{"compound": "MoIr", "space_group": "Cmmm", "method": "MACE-MPA-0 (machine-learned potential)", "unit cell volume (8 atoms) [Å³]": 121.3}
{"compound": "Nb2RhCo3", "space_group": "R-3m", "method": "DFT-PBEsol", "unit cell volume (hexagonal axes) [Å³]": 233.1, "number of formula units Z": 3, "volume per atom [Å³]": 12.95}
{"compound": "Pb5MgSe3Te3", "space_group": "No. 156", "method": "optB86b-vdW", "unit cell volume [Å³]": 464.3, "number of atoms in the cell": 12, "volume per atom [Å³]": 38.69}
{"compound": "Sr3SnS", "space_group": "Pm-3m", "method": "MACE-MPA-0 (machine-learned potential)", "unit cell volume (Z = 1) [Å³]": 180.4}
{"compound": "Ga2MoVHf2", "space_group": "No. 115", "method": "r²SCAN+D3(BJ)", "unit cell volume (Z = 1) [Å³]": 100.4}
{"compound": "CsCl-type MgAu", "method": "DFT-PBE", "unit cell volume [Å³]": 35.96, "number of atoms in the cell": 2}
{"compound": "Rb6O2BrCl", "space_group": "Cmmm", "method": "r²SCAN+rVV10", "unit cell volume [Å³]": 618.6, "number of formula units Z": 2, "volume per atom [Å³]": 30.93}
{"compound": "Ba2LaSbO6", "space_group": "Fm-3m", "method": "DFT-r2SCAN", "unit cell volume (Z = 4) [Å³]": 649.9}
{"compound": "AlNiY3Se7", "space_group": "No. 173", "method": "DFT-r2SCAN", "unit cell volume [Å³]": 560.6, "number of formula units Z": 2}
{"compound": "HgCd3Se3Te", "space_group": "No. 156", "method": "Stillinger-Weber (force field)", "unit cell volume [Å³]": 232.9, "number of formula units Z": 1}
{"compound": "PrOBr", "space_group": "P4/nmm", "method": "r²SCAN+rVV10", "unit cell volume [Å³]": 124.3, "number of atoms in the cell": 6}
{"compound": "V2W2CN3", "space_group": "No. 65", "method": "DFT-PBEsol", "unit cell volume (16 atoms) [Å³]": 150.4}
{"compound": "CaCuP", "space_group": "P63/mmc", "method": "r²SCAN+rVV10", "unit cell volume [Å³]": 108.7, "number of formula units Z": 2}
{"compound": "ThSbSe", "space_group": "No. 129", "method": "SevenNet-0 (machine-learned potential)", "unit cell volume [Å³]": 161.7, "number of atoms in the cell": 6}
{"compound": "NiCuTl2Cl6", "space_group": "No. 123", "method": "DFT-r2SCAN", "unit cell volume (20 atoms) [Å³]": 453.4}
{"compound": "luzonite AlGa3As4", "method": "DFT-HSE06", "unit cell volume [Å³]": 183.5, "number of atoms in the cell": 8, "volume per atom [Å³]": 22.94}
{"compound": "InLiSSe", "space_group": "No. 24", "method": "DFT-PBEsol", "unit cell volume [Å³]": 384.0, "number of formula units Z": 4}
{"compound": "Ti2CoCu", "space_group": "P4mm", "method": "PET-OMat-S (machine-learned potential)", "unit cell volume (Z = 1) [Å³]": 55.11, "volume per atom [Å³]": 13.78}
{"compound": "magnesium hexafluoroantimonate", "space_group": "No. 2", "method": "PET-MAD-S 1.6+D3(BJ) (machine-learned potential)", "unit cell volume (Z = 1) [Å³]": 193.7}
{"compound": "CuYBaS3", "space_group": "No. 63", "method": "DFT-PBEsol", "unit cell volume (24 atoms) [Å³]": 531.5}
{"compound": "ZrGeSi2O8", "space_group": "No. 156", "method": "rigid-ion Morse (force field)", "unit cell volume (Z = 1) [Å³]": 257.7}
{"compound": "SrP", "space_group": "P-62m", "method": "r²SCAN+rVV10", "unit cell volume [Å³]": 337.7, "number of formula units Z": 6}
{"compound": "NiK2Br5", "space_group": "No. 107", "method": "MS1", "unit cell volume [Å³]": 539.8, "number of atoms in the cell": 16}
{"compound": "CuV3Sc2", "space_group": "No. 166", "method": "PET-OMat-S (machine-learned potential)", "unit cell volume (hexagonal axes, 18 atoms) [Å³]": 293.7}